Computed values

LiICl (P1); HSE06 hybrid DFT; theoretical smallest direct gap 2.722 eV
ordered CdS$_{0.25}$Se$_{0.75}$ (Pmn2$_{1}$), at 1.5 GPa; DFT (PBEsol); theoretical smallest direct gap 0.717 eV
ZnCuAgSiTe$_{4}$ (I-4); r2SCAN+rVV10; field gradient Vzz (Zn) 1.99 ×10²¹ V/m²; field gradient's asymmetry (Zn) 0.00; quadrupole coupling size (Zn) 5.88 MHz; highest NQR line (Zn) 1.76 MHz; field gradient Vzz (Si) 0.26 ×10²¹ V/m²; field gradient's asymmetry (Si) 0.00
CdCuAgGeSe$_{4}$ (I-4); r2SCAN+rVV10; elastic constant (C11) 79.1 GPa; elastic constant (C12) 56.6 GPa; elastic constant (C13) 53.8 GPa; elastic constant (C33) 71.6 GPa; elastic constant (C44) 25.2 GPa; elastic constant (C66) 26.0 GPa
ordered Ta$_{1.5}$Nb$_{1.5}$Sb (Pmm2); r2SCAN meta-GGA; electrons per atom (filled shells, Ta 5d) 4.1; band centre from the Fermi level (filled shells, Ta 5d) -2.03 eV; electrons per atom (filled shells, Nb 4d) 4.4; band centre from the Fermi level (filled shells, Nb 4d) -1.99 eV; electrons per atom (filled shells, Sb 5s) 1.3; band centre from the Fermi level (filled shells, Sb 5s) -10.86 eV
LuSb2O4Cl (P4/mmm), +0.8% biaxial strain in the (100) plane; MS0; volume 15.4 Å³ per atom
Y2ScInN4 (P2/c); HSE06 hybrid DFT; theoretical band gap 2.14 eV
NiFe (P6$_{3}$/mmc); HSE06 hybrid DFT; theoretical band gap 0.00 eV
SnY$_{2}$S$_{4}$ (C2/m); r2SCAN+rVV10; elastic constant (C11) 62.9 GPa; elastic constant (C12) 34.5 GPa; elastic constant (C13) 35.9 GPa; elastic constant (C22) 106 GPa; elastic constant (C23) 38.1 GPa; elastic constant (C33) 106 GPa
AlSn$_{3}$Ca$_{2}$ (Cm); HSE06 hybrid DFT; energy of formation -0.39 eV per atom
NaAl(CO$_{3}$)(OH)$_{2}$ (Imma), at 300 K; r2SCAN meta-GGA; lattice thermal conductivity 3.6 W/(m K); isotopically pure lattice thermal conductivity 3.6 W/(m K); lattice thermal conductivity in 100 nm grains 3.1 W/(m K); lattice thermal diffusivity 1.5 mm²/s; isochoric heat capacity 2.36 MJ/(m³ K); heat capacity weighted anharmonic linewidth percent of frequency 3.1
Ag2SnSe2S (Cmc21), Sn on Ag's site; r2SCAN+rVV10 with HSE06 band edges (remark: further charges may be stable); unpaired electrons (charge +2) 1; unpaired electrons (charge +1) 0.00